When Ge₂TeSe (No. 160) is calculated with HSE06 with spin-orbit coupling, the excess of the least direct gap over the band gap by HSE06 with spin-orbit coupling is 0.50 eV and the narrowing of HSE06's band gap by spin-orbit coupling is 0.04 eV.

When ZnIn₂I₄ (No. 4) is calculated with HSE06 with spin-orbit coupling, the excess of the least direct gap over the band gap by HSE06 with spin-orbit coupling is 0.01 eV and the narrowing of HSE06's band gap by spin-orbit coupling is 0.08 eV.

We ran HSE06 with spin-orbit coupling on CsRbPtAs2 (Cmcm) and found that its excess of the least direct gap over the band gap by HSE06 with spin-orbit coupling is 0.12 eV and its narrowing of HSE06's band gap by spin-orbit coupling is 0.02 eV.

When MoTe4Br (P-1) is calculated with HSE06 with spin-orbit coupling, the excess of the least direct gap over the band gap by HSE06 with spin-orbit coupling is 0.03 eV and the narrowing of HSE06's band gap by spin-orbit coupling is 0.06 eV.

We ran HSE06 with spin-orbit coupling on ZnIn₂Te₄ (No. 82) and found that its excess of the least direct gap over the band gap by HSE06 with spin-orbit coupling is 0.00 eV and its narrowing of HSE06's band gap by spin-orbit coupling is 0.31 eV.

We ran HSE06 with spin-orbit coupling on BaSeO₄ (No. 63) and found that its excess of the least direct gap over the band gap by HSE06 with spin-orbit coupling is 0.10 eV and its narrowing of HSE06's band gap by spin-orbit coupling is 0.00 eV.

We ran HSE06 with spin-orbit coupling on Cs₂LiScI₆ (No. 225) and found that its excess of the least direct gap over the band gap by HSE06 with spin-orbit coupling is 0.00 eV and its narrowing of HSE06's band gap by spin-orbit coupling is 0.22 eV.

When Cu₂SnS₃ (No. 44) is calculated with HSE06 with spin-orbit coupling, the excess of the least direct gap over the band gap by HSE06 with spin-orbit coupling is 0.00 eV and the narrowing of HSE06's band gap by spin-orbit coupling is 0.00 eV.

When MoTeSe (No. 186) is calculated with HSE06 with spin-orbit coupling, the excess of the least direct gap over the band gap by HSE06 with spin-orbit coupling is 0.46 eV and the narrowing of HSE06's band gap by spin-orbit coupling is 0.02 eV.

When MgCdSi2As4 (P2221) is calculated with HSE06 with spin-orbit coupling, the excess of the least direct gap over the band gap by HSE06 with spin-orbit coupling is 0.00 eV and the narrowing of HSE06's band gap by spin-orbit coupling is 0.05 eV.

When KI3Cl2 (P21/m) is calculated with HSE06 with spin-orbit coupling, the excess of the least direct gap over the band gap by HSE06 with spin-orbit coupling is 0.12 eV and the narrowing of HSE06's band gap by spin-orbit coupling is 0.26 eV.

We ran HSE06 with spin-orbit coupling on Ag2ZnSnS4 (I-4) and found that its excess of the least direct gap over the band gap by HSE06 with spin-orbit coupling is 0.00 eV and its narrowing of HSE06's band gap by spin-orbit coupling is 0.01 eV.